Computed values

Compound, Space group, Theory, Result, experiment
Li4PbO4 (lithium orthoplumbate), "C2/c, No. 15", r²SCAN, ρ_calc 5.37 g/cc; E_coh per atom 3.94 eV/atom, "Li4PbO4 (orthorhombic, Cmcm): density 4.98 g/cm³"
Cs2PoSe2, "Immm, No. 71", r²SCAN, ρ_calc 5.40 g/cc; energy relative to competing phases -72 meV per atom; E_coh per atom 2.75 eV/atom, -